First-principles data

When Cu3GeSe2S2 [C2, No. 5] is calculated with r²SCAN, the Cu–S nearest-neighbor distance is 2.25 Å, the Ge–S nearest-neighbor distance is 2.28 Å and the Cu–Se nearest-neighbor distance is 2.39 Å.
We ran r²SCAN on Zr4PdPt [Cmmm, No. 65] and found that its Zr–Pd nearest-neighbor distance is 2.89 Å and its Zr–Pt nearest-neighbor distance is 2.90 Å.
When Cr2Pt8P [P4/mmm, No. 123] is calculated with r²SCAN, the Pt–P nearest-neighbor distance is 2.43 Å and the Cr–Pt nearest-neighbor distance is 2.74 Å.
When Sr2Mg3Pd2 [C2/m, No. 12] is calculated with r²SCAN, the Mg–Pd nearest-neighbor distance is 2.77 Å and the Sr–Pd nearest-neighbor distance is 3.16 Å.
When SrAg3Ge [I4mm, No. 107] is calculated with r²SCAN, the Ag–Ge nearest-neighbor distance is 2.55 Å and the Sr–Ag nearest-neighbor distance is 3.38 Å.
We ran r²SCAN on Sc2MgTiN [P4/mmm] and found that its Ti–N nearest-neighbor distance is 2.11 Å, its Sc–N nearest-neighbor distance is 2.24 Å and its Sc–Mg nearest-neighbor distance is 3.08 Å.
When La6Zn5Sb [Cmmm, No. 65] is calculated with r²SCAN, the La–Zn nearest-neighbor distance is 3.13 Å and the La–Sb nearest-neighbor distance is 3.29 Å.
We ran r²SCAN on La3Ag2 [P4/mmm] and found that its La–Ag nearest-neighbor distance is 3.29 Å and its smallest lanthanum–lanthanum separation d_min is 3.78 Å.
When TiPtGa [P6_3/mmc, No. 194] is calculated with r²SCAN, the Pt–Ga nearest-neighbor distance is 2.52 Å and the smallest titanium–titanium separation d_min is 2.77 Å.
We ran r²SCAN+rVV10 on Ba3AlS5 [I4/mcm, No. 140] and found that its Al–S nearest-neighbor distance is 2.23 Å and its Ba–S nearest-neighbor distance is 3.06 Å.
We ran r²SCAN+rVV10 on RbCaBrCl2 [P4/mmm, No. 123] and found that its Ca–Cl nearest-neighbor distance is 2.66 Å, its Ca–Br nearest-neighbor distance is 2.83 Å and its Rb–Br nearest-neighbor distance is 3.76 Å.
We ran r²SCAN+rVV10 on C7H6N2O8 [C2, No. 5] and found that its H–O nearest-neighbor distance is 0.97 Å, its C–H nearest-neighbor distance is 1.08 Å, its O–N nearest-neighbor distance is 1.22 Å, its C–O nearest-neighbor distance is 1.24 Å and its smallest carbon–carbon separation d_min is 1.38 Å.
When La2Rh4Ge3As [P-4m2, No. 115] is calculated with r²SCAN, the Rh–As nearest-neighbor distance is 2.48 Å, the Rh–Ge nearest-neighbor distance is 2.48 Å and the La–Ge nearest-neighbor distance is 3.23 Å.
When Rb2KVI6 [R-3, No. 148] is calculated with r²SCAN+U+rVV10, the V–I nearest-neighbor distance is 2.79 Å, the K–I nearest-neighbor distance is 3.37 Å and the Rb–I nearest-neighbor distance is 3.65 Å.
When HfTi5Sn3 [P63/mcm] is calculated with r²SCAN, the Ti–Sn nearest-neighbor distance is 2.73 Å, the smallest hafnium–hafnium separation d_min is 2.85 Å and the smallest titanium–titanium separation d_min is 2.85 Å.
We ran r²SCAN on HoNiSn [P-62m, No. 189] and found that its Ni–Sn nearest-neighbor distance is 2.68 Å and its Ho–Ni nearest-neighbor distance is 2.92 Å.